With PBEsol+D3, we obtain for Cs2KAu3C6 (space group C2/m) (remark: doubtful: it includes the strain energy of another functional's geometry) a formation energy of 0.4 eV atom⁻¹.

Calculations on Zr5FeRh2 (space group Pbam, #55) with r2SCAN yield an absorption cross section per unit volume of a small sphere in water from 400 to 700 nm of 11 μm²/μm³ and an absorption cross section per unit volume of a small sphere in water from 700 to 1350 nm of 4.5 μm²/μm³.

Calculations on CoAuBi3 (space group P21/m, #11) with PET-OMat-S (machine-learned potential) yield an incompressibility of 46 GPa.

With r²SCAN with HSE06 band edges, we obtain for Al_Mg in ordered Mg0.75Zn0.25O (space group P-43m, #215) (at the defect's most favorable μ limit) (remark: further charges may be stable) an E_form (EF at midgap) of -1.09 eV.

With r²SCAN+rVV10, we obtain for Fm-3m VH2 (111)/P-3m1 Ag2BaS2 (0001) (remark: this method failed a lab check: work of separation) a work of separation (WoS) of 0.78 J m⁻².

With r²SCAN+rVV10, we obtain for C10H14B2Cl4MnN2O4 (space group P-1, #2) a 11 component of the elastic stiffness tensor in Voigt notation of 29.3 GPa, a 12 component of the elastic stiffness tensor in Voigt notation of 14.6 GPa, a 13 component of the elastic stiffness tensor in Voigt notation of 12.8 GPa, a 22 component of the elastic stiffness tensor in Voigt notation of 42.9 GPa, a 23 component of the elastic stiffness tensor in Voigt notation of 31.5 GPa and a 33 component of the elastic stiffness tensor in Voigt notation of 53.7 GPa.

With r2SCAN, we obtain for Sc2Ru4BCSi2 (space group Amm2, #38) a min. optical phonon freq. at Γ (imag. as negative) of 64.57 cm⁻¹.

Calculations on Al on Zn's site next to a vacancy of O in InGaZnO4 (space group P2/m) (an ordered alloy) with r2SCAN yield a metastable (+3/+2) charge transition level above the VBM of 1.44 eV and a metastable (+2/+1) charge transition level above the VBM of 1.12 eV.

With r2SCAN, we obtain for F_i-F_i in alpha-calcium difluoride (remark: the host may rearrange around F_i(+1)) a binding energy (F_i^0 + F_i^+1 → (F_i–F_i)^+1, positive if bound) of 0.36 eV.

With r²SCAN+rVV10, we obtain for BaAsS3 (space group P21/c) a shear elastic modulus of 12.8 GPa, a Young's modulus of 33.4 GPa, a Poisson's ratio (μ) of 0.30, a crystal density of 3.77 g/cm^3, an inverse volume compressibility of 27.9 GPa and an elastic anisotropy (universal index) of 1.1.

With r²SCAN+rVV10, we obtain for TlAg2RuCl6 (space group R-3, #148) a formation energy of -0.8 eV atom⁻¹.

Calculations on LaYS3 (space group P21/m) with r2SCAN yield an isochoric specific heat capacity (298 K) of 0.357 J/g·K.

With r2SCAN, we obtain for La2Au3Ga (space group Imm2) a g(EF) of 0.71 per eV per atom.

With r2SCAN, we obtain for Ti6Fe5Rh (space group Cmmm, #65) a crystal density of 6.92 g/cm^3, an E_compound − E_competing phases of 10 meV/atom, a cohesive energy Ec of 5.07 eV atom⁻¹ and a total DOS at the Fermi energy of 0.44 per eV per atom.

Calculations on a-Sn7Se93 with r²SCAN+rVV10 (remark: a learned potential made the glass; this method failed its lab check; its conductivities tend to be low) yield a thermal conductivity (Allen-Feldman, 300 K) of 0.132 W m⁻¹ K⁻¹ and a thermal diffusivity κ/(ρc) at room temperature of 0.104 mm²/s.

With r²SCAN+U shifted to the HSE06 gap, we obtain for BaCr(PO4)2 (space group C2/m) a theoretical energy difference ΔE (absorption onset minus band gap) of 0.09 eV, an E_onset (direct absorption, α = 10/μm) of 1.98 eV, an α_direct at λ = 589 nm of 9.5 per μm and an ideal solar cell efficiency η (thickness L = 0.5 μm, direct absorption) of 23.0 %.